Computed values

Formula, Space group, Method, Result
FeCsP2O7, "P21/c, #14", r²SCAN+U, mean Bader basin volume (Cs) 33.7 Å³; mean Bader basin volume (Fe) 7.5 Å³; mean Bader basin volume (P) 2.8 Å³; mean Bader basin volume (O) 15.5 Å³
CsMo3I3Cl4, P-31c, r²SCAN+U+rVV10, mean Bader basin volume (Cs) 40.6 Å³; mean Bader basin volume (Mo) 13.6 Å³; mean Bader basin volume (I) 51.8 Å³; mean Bader basin volume (Cl) 27.5 Å³
MnCsP2S7, "C2, #5", r²SCAN+rVV10, mean Bader basin volume (Cs) 37.1 Å³; mean Bader basin volume (Mn) 10.3 Å³; mean Bader basin volume (P) 9.9 Å³; mean Bader basin volume (S) 29.5 Å³
Chevrel-phase Mo3MgSe4, "P-1, #2", DFT (r2SCAN), mean Bader basin volume (Mg) 6.2 Å³; mean Bader basin volume (Mo) 14.3 Å³; mean Bader basin volume (Se) 29.5 Å³
NaInCr4S8, F-43m, DFT (r2SCAN), mean Bader basin volume (Na) 8.9 Å³; mean Bader basin volume (In) 19.7 Å³; mean Bader basin volume (Cr) 10.0 Å³; mean Bader basin volume (S) 25.9 Å³
PdSrP2O7, "Imma, #74", DFT (r2SCAN), mean Bader basin volume (Sr) 17.7 Å³; mean Bader basin volume (Pd) 15.9 Å³; mean Bader basin volume (P) 2.8 Å³; mean Bader basin volume (O) 15.7 Å³
CuPt4Co, "P4/mmm, #123", DFT (r2SCAN), mean Bader basin volume (Co) 9.7 Å³; mean Bader basin volume (Pt) 16.1 Å³; mean Bader basin volume (Cu) 10.0 Å³
DyAsS, "Pnma, #62", DFT (r2SCAN), mean Bader basin volume (Dy) 15.3 Å³; mean Bader basin volume (As) 22.2 Å³; mean Bader basin volume (S) 24.5 Å³
Al3CuSc3Si2, "P-62m, #189", DFT (r2SCAN), mean Bader basin volume (Sc) 11.4 Å³; mean Bader basin volume (Cu) 24.4 Å³; mean Bader basin volume (Al) 11.4 Å³; mean Bader basin volume (Si) 28.8 Å³
In9Sr5, "R-3m, #166", DFT (r2SCAN), mean Bader basin volume (Sr) 22.6 Å³; mean Bader basin volume (In) 34.5 Å³
AuHf4Sb, "C2/m, #12", DFT (r2SCAN), mean Bader basin volume (Hf) 18.3 Å³; mean Bader basin volume (Au) 25.7 Å³; mean Bader basin volume (Sb) 26.9 Å³
Y2CeLi3Te6, "C2/m, #12", r²SCAN+rVV10, mean Bader basin volume (Li) 4.3 Å³; mean Bader basin volume (Ce) 22.2 Å³; mean Bader basin volume (Y) 16.4 Å³; mean Bader basin volume (Te) 47.1 Å³
SnGa2MgN4, "I-42m, #121", DFT (r2SCAN), mean Bader basin volume (Mg) 5.1 Å³; mean Bader basin volume (Ga) 9.7 Å³; mean Bader basin volume (Sn) 13.9 Å³; mean Bader basin volume (N) 15.5 Å³
Zn5Au4Pt, "P4/mmm, #123", DFT (r2SCAN), mean Bader basin volume (Pt) 18.9 Å³; mean Bader basin volume (Au) 19.8 Å³; mean Bader basin volume (Zn) 11.1 Å³
burpalite (ZrCaNa2Si2O7F2), -, DFT (r2SCAN), mean Bader basin volume (Na) 8.3 Å³; mean Bader basin volume (Ca) 11.9 Å³; mean Bader basin volume (Zr) 10.0 Å³; mean Bader basin volume (Si) 2.8 Å³; mean Bader basin volume (O) 16.4 Å³; mean Bader basin volume (F) 16.1 Å³
Pt8Rh2Zr, "C2/m, #12", DFT (r2SCAN), mean Bader basin volume (Zr) 11.0 Å³; mean Bader basin volume (Rh) 13.9 Å³; mean Bader basin volume (Pt) 16.4 Å³
C13H18O2S5, "C2/c, #15", r²SCAN+rVV10, mean Bader basin volume (C) 8.9 Å³; mean Bader basin volume (H) 6.7 Å³; mean Bader basin volume (O) 17.5 Å³; mean Bader basin volume (S) 25.7 Å³
Au3Sr2P, "Fmmm, #69", DFT (r2SCAN), mean Bader basin volume (Sr) 18.5 Å³; mean Bader basin volume (Au) 28.2 Å³; mean Bader basin volume (P) 24.7 Å³
MnCsICl6, "C2, #5", r²SCAN+U+rVV10, mean Bader basin volume (Cs) 38.1 Å³; mean Bader basin volume (Mn) 9.9 Å³; mean Bader basin volume (I) 33.6 Å³; mean Bader basin volume (Cl) 31.5 Å³
LiFeAsO5H, "P-1, #2", r²SCAN+U, mean Bader basin volume (Li) 3.2 Å³; mean Bader basin volume (Fe) 7.6 Å³; mean Bader basin volume (H) 2.0 Å³; mean Bader basin volume (As) 7.5 Å³; mean Bader basin volume (O) 14.7 Å³
Y4CaSe5, "I4/m, #87", DFT (r2SCAN), mean Bader basin volume (Ca) 13.3 Å³; mean Bader basin volume (Y) 16.3 Å³; mean Bader basin volume (Se) 32.6 Å³
HoCuS2, Pnma, DFT (r2SCAN), mean Bader basin volume (Ho) 15.1 Å³; mean Bader basin volume (Cu) 13.3 Å³; mean Bader basin volume (S) 26.6 Å³
AlMgY, "P63/mmc, #194", DFT (r2SCAN), mean Bader basin volume (Y) 18.5 Å³; mean Bader basin volume (Mg) 8.8 Å³; mean Bader basin volume (Al) 41.4 Å³
AcAl(PO4)2, C2/m, DFT (r2SCAN), mean Bader basin volume (Al) 3.1 Å³; mean Bader basin volume (Ac) 21.9 Å³; mean Bader basin volume (P) 2.7 Å³; mean Bader basin volume (O) 14.8 Å³
CaRu2Zn3, P6/mmm, DFT (r2SCAN), mean Bader basin volume (Ca) 13.3 Å³; mean Bader basin volume (Ru) 20.1 Å³; mean Bader basin volume (Zn) 15.3 Å³
AuKBr2, "R-3m, #166", r²SCAN+rVV10, mean Bader basin volume (K) 22.1 Å³; mean Bader basin volume (Au) 38.6 Å³; mean Bader basin volume (Br) 41.6 Å³
Zr3Hf2N4, "P-3m1, #164", DFT (r2SCAN), mean Bader basin volume (Hf) 10.9 Å³; mean Bader basin volume (Zr) 15.3 Å³; mean Bader basin volume (N) 12.4 Å³
ordered Mn5Ge1.5Si1.5, "P-62m, #189", DFT (r2SCAN), mean Bader basin volume (Mn) 11.8 Å³; mean Bader basin volume (Ge) 16.0 Å³; mean Bader basin volume (Si) 15.5 Å³
Li3BaSb2, C2/m, r²SCAN+rVV10, mean Bader basin volume (Li) 4.1 Å³; mean Bader basin volume (Ba) 30.2 Å³; mean Bader basin volume (Sb) 55.7 Å³
Ag2Sr3, "P4/mbm, #127", DFT (r2SCAN), mean Bader basin volume (Sr) 28.3 Å³; mean Bader basin volume (Ag) 44.3 Å³
GaCs2Br5, "I4mm, #107", r²SCAN+rVV10, mean Bader basin volume (Cs) 38.3 Å³; mean Bader basin volume (Ga) 12.1 Å³; mean Bader basin volume (Br) 38.6 Å³
PtBiSb, P213, DFT (r2SCAN), mean Bader basin volume (Pt) 23.6 Å³; mean Bader basin volume (Bi) 25.5 Å³; mean Bader basin volume (Sb) 24.0 Å³